Simulation summary

When TbGa3 intermetallic in #221 is calculated with r²SCAN, the g(EF) is 0.42 per eV per atom. We ran r²SCAN with HSE06 band edges on As on Si's site in Lu2Si2O7 in C2/m and found that its zero-phonon line (ZPL) for hole capture at q = -1 is 3.45 eV, its Franck–Condon shift for hole capture at charge -1 is 1.45 eV, its average phonon energy for hole capture in charge state -1 is 58 meV, its lower limit of the Huang-Rhys parameter for hole capture at q = -1 is 25.1, its classical hole capture barrier from the configuration coordinate diagram (initial charge -1) is 0.69 eV and its luminescence band maximum for radiative capture of a hole by the defect with charge -1 is 2.00 eV. When BiAuSeS in R3m is calculated with r²SCAN, the powder SHG coefficient is 9.11 pm/V, the largest nonlinear optical coefficient d with fundamental and second harmonic polarised in the same direction is 13.2 pm/V and the Miller coefficient is 0.015 pm/V. When BSTa in #160 is calculated with r²SCAN+D4, the density is 8.59 g cm⁻³, the energy relative to competing phases is 888 meV atom⁻¹ and the density of states at the Fermi level is 0.43 per eV per atom.